Simulation summary

Compound  Symmetry  Functional  Result
Ga4ScAlAs6  #8  PBE  conventional cell volume 591.3 Å³; number of formula units Z 2
SnSi4Ge5  #8  PBEsol  unit cell volume 449.7 Å³; number of formula units Z 2
Fe2MnSi  #225  r2SCAN  unit cell volume (Z = 4) 172.8 Å³
CsRbSe  #216  r2SCAN+rVV10  volume of the unit cell 548.0 Å³; number of atoms in the cell 12; volume per atom 45.67 Å³
Hg2BeTe3  Cc  r2SCAN+rVV10  conventional cell volume 716.6 Å³; number of atoms in the cell 24
B3 aluminum arsenide  -  PET-MAD-S 1.6+D3(BJ) (machine-learned potential)  unit-cell volume (Z = 4) 180.7 Å³
Sr2CoSbO6  #2  r2SCAN+U  cell volume (10 atoms) 123.9 Å³
BaNb2O6 (barium metaniobate)  #12  PET-MAD-S 1.6 (machine-learned potential)  unit cell volume (Z = 2) 281.8 Å³
La5Ni2As  P21/m  r2SCAN  unit cell volume (Z = 10) 2202 Å³
HfZr3Co4Ni4In4  #215  MACE-MPA-0 (machine-learned potential)  volume of the conventional unit cell 249.7 Å³; number of atoms in the cell 16; volume per atom 15.61 Å³
fcc platinum  -  PW91  unit cell volume (4 atoms) 63.06 Å³
Cs3AlBi2  P21/c  r2SCAN+rVV10  unit cell volume (48 atoms) 2269 Å³